Simulation summary

We ran r2SCAN on orthorhombic VFe$_{6}$Si$_{5}$ (vanadium iron silicide) (Immm, #71) and found that its bulk resistivity times mean free path along the axis where the product is largest is 372 ×10⁻¹⁶ Ω m².
We ran r2SCAN on tetragonal Ba$_{2}$Pt$_{4}$SnGe$_{3}$ (barium platinum tin germanide) (P$\bar{4}$m2, #115) and found that its bulk resistivity times mean free path along the axis where the product is largest is 40.3 ×10⁻¹⁶ Ω m².
We ran r2SCAN on orthorhombic Sc-Ir-Au compound Sc$_{5}$Ir$_{2}$Au$_{2}$ (Cmce, #64) and found that its bulk resistivity times mean free path along the axis where the product is largest is 38.0 ×10⁻¹⁶ Ω m².
We ran r2SCAN on tetragonal HfCuSi (hafnium copper silicide) (I4/mmm, #139) and found that its bulk resistivity times mean free path along the axis where the product is largest is 18.6 ×10⁻¹⁶ Ω m².
We ran r2SCAN on tetragonal La-Mg-Ag compound LaMg$_{5}$Ag$_{4}$ (P4/mmm, #123) and found that its bulk resistivity times mean free path along the axis where the product is largest is 18.5 ×10⁻¹⁶ Ω m².
When Ti3NbN (C2/m) is calculated with r2SCAN, the bulk resistivity times mean free path along the axis where the product is largest is 18.4 ×10⁻¹⁶ Ω m².
When orthorhombic Sc-Ni-Ga compound ScNi$_{6}$Ga$_{6}$ (Immm, #71) is calculated with r2SCAN, the bulk resistivity times mean free path along the axis where the product is largest is 23.6 ×10⁻¹⁶ Ω m² and the transport spin polarization P$_{t}$ is 5 %.
We ran r2SCAN+rVV10 on orthorhombic Ca$_{3}$LaTe$_{4}$ (calcium lanthanum telluride) (Cmmm, #65) and found that its bulk resistivity times mean free path along the axis where the product is largest is 40.6 ×10⁻¹⁶ Ω m².
When monoclinic Ca-Ni-Cu compound Ca$_{2}$NiCu (P2$_{1}$/m, #11) is calculated with r2SCAN, the bulk resistivity times mean free path along the axis where the product is largest is 41.9 ×10⁻¹⁶ Ω m².
We ran r2SCAN on tetragonal Hf-Au compound Hf$_{2}$Au$_{3}$ (I4/mmm, #139) and found that its bulk resistivity times mean free path along the axis where the product is largest is 40.0 ×10⁻¹⁶ Ω m².
We ran r2SCAN on V7Rh6 (R-3m) and found that its bulk resistivity times mean free path along the axis where the product is largest is 25.2 ×10⁻¹⁶ Ω m².
We ran r2SCAN on BaPd2In (Pmmn) and found that its bulk resistivity times mean free path along the axis where the product is largest is 59.9 ×10⁻¹⁶ Ω m².
We ran r2SCAN on tetragonal BaCu$_{2}$Ge$_{2}$ (barium copper germanide) (P4/nmm, #129) and found that its bulk resistivity times mean free path along the axis where the product is largest is 27.4 ×10⁻¹⁶ Ω m².
When tetragonal La-Fe-In compound La$_{6}$FeIn$_{2}$ (I4/mmm, #139) is calculated with r2SCAN, the bulk resistivity times mean free path along the axis where the product is largest is 35.6 ×10⁻¹⁶ Ω m².
We ran r2SCAN on rhombohedral Y-Zr-Al compound YZr$_{3}$Al$_{8}$ (R3m, #160) and found that its bulk resistivity times mean free path along the axis where the product is largest is 34.4 ×10⁻¹⁶ Ω m² and its transport spin polarization P$_{t}$ is -24 %.
When tetragonal Ca-Ni-Sn compound Ca$_{2}$NiSn$_{8}$ (P4/mmm, #123) is calculated with r2SCAN, the bulk resistivity times mean free path along the axis where the product is largest is 18.8 ×10⁻¹⁶ Ω m².
We ran r2SCAN on orthorhombic Ni-Pt-Al compound Ni$_{5}$PtAl$_{2}$ (Pbam, #55) and found that its bulk resistivity times mean free path along the axis where the product is largest is 14.6 ×10⁻¹⁶ Ω m² and its transport spin polarization P$_{t}$ is 10 %.
We ran r2SCAN on tetragonal Ti-Fe-Ir compound TiFe$_{2}$Ir (P4/mmm, #123) and found that its bulk resistivity times mean free path along the axis where the product is largest is 17.8 ×10⁻¹⁶ Ω m² and its transport spin polarization P$_{t}$ is -48 %.
When orthorhombic Sc$_{7}$SnS$_{5}$ (scandium tin sulfide) (Cmcm, #63) is calculated with r2SCAN, the bulk resistivity times mean free path along the axis where the product is largest is 28.8 ×10⁻¹⁶ Ω m².
When Fe6GaSi (P4/mmm) is calculated with r2SCAN, the bulk resistivity times mean free path along the axis where the product is largest is 15.9 ×10⁻¹⁶ Ω m² and the transport spin polarization P$_{t}$ is 73 %.
We ran r2SCAN+rVV10 on hexagonal SrPtSb (strontium platinum antimonide) (P$\bar{6}$m2, #187) and found that its bulk resistivity times mean free path along the axis where the product is largest is 27.3 ×10⁻¹⁶ Ω m².
We ran r2SCAN on tetragonal Fe$_{2}$NiB$_{2}$ (iron nickel boride) (P4/mbm, #127) and found that its bulk resistivity times mean free path along the axis where the product is largest is 13.9 ×10⁻¹⁶ Ω m² and its transport spin polarization P$_{t}$ is 56 %.
We ran r2SCAN on hexagonal Ti-Co-In compound TiCoIn (P$\bar{6}$2m, #189) and found that its bulk resistivity times mean free path along the axis where the product is largest is 46.8 ×10⁻¹⁶ Ω m² and its transport spin polarization P$_{t}$ is 13 %.
When monoclinic Zr-Rh compound ZrRh$_{2}$ (C2/m, #12) is calculated with r2SCAN, the bulk resistivity times mean free path along the axis where the product is largest is 16.2 ×10⁻¹⁶ Ω m².